Computed values

BaIn4Bi2 in P42/mnm, #136 | r2SCAN+rVV10 | nearest neighbours (In–In): 3.09 Å | nearest neighbours (In–Bi): 3.12 Å | nearest neighbours (Ba–Bi): 3.73 Å
Sb7O5F11 in C2, #5 | HSE06 | calculated least direct gap: 5.06 eV | calculated band gap with spin-orbit coupling: 5.02 eV | calculated least direct gap with spin-orbit coupling: 5.02 eV
Ti2PtAgAl2 in P-6m2 | PBEsol+DMFT | largest lasting moment of a d shell in the paramagnet: 0.305 μB | largest instantaneous moment of a d shell: 1.663 μB | mass enhancement of the quasiparticles: 1.237
Mn3Rh12Ir in P4/mmm, #123 | r2SCAN | net moment: 0.0 μB per atom
Sr2Fe2OSe2F2 in I4/mmm, #139 | r2SCAN | energy above hull: 26 meV/atom | density: 5.34 g/cm³
Mn2V2Se3S3 in Pm, #6 | PBEsol | energy of formation: -0.7 eV per atom
(10-10)-oriented BaLaPd4Sn2 surface in P-6m2, #187, half a layer of BaPd2 termination above 2 Sn | r2SCAN | work function: 3.4 eV
Zr3PtAl3Ge2 in P-62m | r2SCAN | quadrupole coupling size (Al): 6.24 MHz | highest NQR line (Al): 1.87 MHz | field gradient Vzz (Ge): -6.32 ×10²¹ V/m² | field gradient's asymmetry (Ge): 0.00 | quadrupole coupling size (Ge): 30.0 MHz | highest NQR line (Ge): 4.99 MHz
BaAg2GeSeS3 in P1 | r2SCAN+SOC (remark: The undoped crystal's own electrons and holes change the coefficient by 10 μV/K or more up to 10¹⁸ per cm³ at 900 K, and the second set's often at heavier doping and lower temperature too. Those values hang on the gap, and on giving electrons and holes the same relaxation time. r2SCAN usually makes a gap too narrow. HSE06 gives these bands a gap of 1.46 eV) | undoped Seebeck coefficient (600 K): -122 μV/K | undoped Seebeck coefficient (900 K): -74 μV/K
EuCrTeO6 in P-31c, #163 | r2SCAN | energy above hull: 0.0 meV/atom | cohesive energy: 4.94 eV/atom | density: 6.16 g/cm³ | formation energy with spin-orbit coupling: -2.164 eV/atom
Cu2MnCl4 in Cmmm, #65 | r2SCAN+U | electron mass (along a): 0.33 m_e | electron mass (along b): 0.36 m_e | electron mass (along c): 0.39 m_e
MgAs4 in P21/c, #14 | TPSS | energy of formation: -0.3 eV per atom [experiment: MgAs4 (P41212): formation enthalpy -126 kJ/mol (298 K)]
Li6MgF8 in Fm-3m, (110) surface | r2SCAN | surface energy: 0.8 J/m²
Ba2Pd7ZnP3 in I-4m2, #119 | r2SCAN | plasma frequency: 3.43 eV | rms Fermi velocity: 4.33 ×10⁵ m/s | resistivity times mean free path: 19.3 ×10⁻¹⁶ Ω m² | lowest plasma frequency: 1.76 eV | highest plasma frequency: 4.01 eV | resistivity times mean free path along best axis: 14.5 ×10⁻¹⁶ Ω m²
L12 NbRu3 | PBEsol | volume: 14 Å³ per atom
Sr21La6O26 in Fm-3m | r2SCAN | net moment: 0.0 μB per atom